SnBa2O4 (space group Fddd, No. 70) | SevenNet-l3i5 (machine-learned potential) | cell volume (Z = 8): 1173 Å³ | volume per atom: 20.94 Å³
Al4PAs2Sb (space group P-4m2, No. 115) | PET-OMAD-S (machine-learned potential) | conventional cell volume: 189.2 Å³ | number of atoms in the cell: 8
LaH2I (space group P-3m1) | r2SCAN+rVV10+SOC | unit cell volume (8 atoms): 166.2 Å³
Hf2ZrSeS5 (space group Cm) | mBEEF | unit cell volume (18 atoms): 427.8 Å³
ScAsO3 (space group R-3, No. 148) | vdW-DF-cx | unit cell volume (hexagonal axes): 437.4 Å³ | number of formula units Z: 6
CGe9Si2 (space group P3m1, No. 156) | PET-MAD-S 1.6 (machine-learned potential) | unit cell volume: 246.5 Å³ | number of formula units Z: 1
monoclinic CuF2 (space group P21/c) | r2SCAN+D3 | unit cell volume (Z = 2): 68.04 Å³
WOSCl6 (space group C2, No. 5) | r2SCAN+rVV10 | conventional cell volume: 444.8 Å³ | number of atoms in the cell: 18